First-principles data

Formula & Space group & Functional & Formation energy from the elements [eV atom⁻¹] \\
\hline
V$_2$Cu$_2$MgBaO$_8$ & P$\bar{3}$, trigonal & HSE & -2.28 \\